According to r2SCAN, La₂Ag₃Zn₄Ga in P4̄m2 has a conventional cell volume of 207.1 Å³, a number of formula units Z of 1 and a volume per atom of 20.71 Å³.
According to MEAM (force field), hcp Li in P63/mmc has a conventional cell volume of 42.52 Å³, a number of atoms in the cell of 2 and a volume per atom of 21.26 Å³.
At the PBEsol level, CaPtCuGa2 in P4/nmm shows a volume of the unit cell of 180.1 Å³ and a number of atoms in the cell of 10.
At the r2SCAN level, BaPt₂Si₂ in I4/mmm shows a unit cell volume (10 atoms) of 209.5 Å³ and a volume per atom of 20.95 Å³.
At the PBE+U level, CdVCrO₄ in Cmcm shows a cell volume V (Z = 4) of 379.1 Å³.
At the r2SCAN level, Y₂Zn₂TaN₅ in Cmc2₁ shows a volume of the unit cell (Z = 4) of 565.2 Å³.
According to TM, SrNi2As2 in P-3m1 has a cell volume V of 94.18 Å³, a number of atoms in the cell of 5 and a volume per atom of 18.84 Å³.
At the PBEsol level, BaSrCl4 in P4/mmm shows a volume of the unit cell of 177.4 Å³, a number of atoms in the cell of 6 and a volume per atom of 29.56 Å³.
According to r2SCAN, CsLiSi₂Te₃ in R3c has a unit-cell volume (hexagonal axes) of 1504 Å³ and a number of formula units Z of 6.
According to PBEsol, AlTa₂W₅ in Pm has a cell volume V of 128.2 Å³ and a number of formula units Z of 1.
According to rigid-ion Morse (force field), Mn2ZrTiO6 in R3 has a unit cell volume (hexagonal axes) of 357.8 Å³ and a number of atoms in the cell of 30.
At the PBEsol level, CuNb₁₃O₃₃ in C2/m shows a volume of the conventional unit cell (Z = 2) of 1327 Å³.
According to SevenNet-0 (machine-learned potential), Fe₂NiGa in F4̄3m has a unit cell volume (Z = 4) of 191.0 Å³.
At the r2SCAN level, LiSr2BiS4 in Imma shows a unit cell volume (32 atoms) of 790.4 Å³ and a volume per atom of 24.70 Å³.
According to PBEsol, InGa₂AlP₄ in P4̄2m has a volume of the unit cell (8 atoms) of 171.4 Å³.
At the r2SCAN+SOC level, HfCu2Si2 in I4/mmm shows a unit cell volume of 140.1 Å³ and a number of formula units Z of 2.
According to optB88-vdW, CsLi₃F₄ in Pm3̄m has a unit cell volume of 139.5 Å³ and a number of formula units Z of 1.
At the r2SCAN level, Rb₂TlCu₂F₇ in I4/mmm shows a cell volume V of 370.3 Å³ and a number of formula units Z of 2.
According to r2SCAN, Mn2CrGe in F-43m has a cell volume (16 atoms) of 233.8 Å³.
According to PBEsol+D3(BJ), silver aluminum sulfide in P4₂/m (remark: doubtful: it relaxed to a cell whose proportions differ from the given one's by over 8%) has a volume of the unit cell of 183.5 Å³ and a number of atoms in the cell of 8.
At the r2SCAN+rVV10 level, Rb₃Pb₂Br₅Cl₂ in I4/mmm shows a unit cell volume (Z = 2) of 958.3 Å³ and a volume per atom of 39.93 Å³.
At the PET-OMAD-S (machine-learned potential) level, Ir₃PtB₈ in Fmm2 shows a volume of the conventional unit cell of 454.0 Å³ and a number of atoms in the cell of 48.
At the PBEsol level, α-V₃S shows a unit cell volume (Z = 8) of 391.0 Å³.
According to r2SCAN, BaSr₅Pd₄Cd₄ in C2 has a unit cell volume of 831.1 Å³ and a number of atoms in the cell of 28.
According to PET-OMat-S+D3(BJ) (machine-learned potential), InBiO₄ in P2/c has a volume of the unit cell (12 atoms) of 161.4 Å³.
At the r2SCAN level, MgBiO₃ in R3̄ shows a conventional cell volume (hexagonal axes, 30 atoms) of 404.0 Å³.
According to SevenNet-0 (machine-learned potential), Al2Ga2TiO8 in C2/m has a conventional cell volume of 289.9 Å³ and a number of formula units Z of 2.
At the r2SCAN level, YScAl2O6 in P-3m1 shows a unit-cell volume (10 atoms) of 110.5 Å³ and a volume per atom of 11.05 Å³.
According to r2SCAN, ReFe₄ in I4/mmm has a volume of the conventional unit cell (Z = 2) of 121.9 Å³.
At the r2SCAN level, Ta₂Co₃Rh₃ in Im3̄m shows a unit cell volume of 428.5 Å³ and a number of formula units Z of 4.
According to r2SCAN, ZnHfF6 in P21/c has a unit cell volume of 238.6 Å³, a number of atoms in the cell of 16 and a volume per atom of 14.91 Å³.
At the PET-OMAD-S (machine-learned potential) level, Hg5Se3Te2 in C2/m shows a unit cell volume of 490.1 Å³ and a number of atoms in the cell of 20.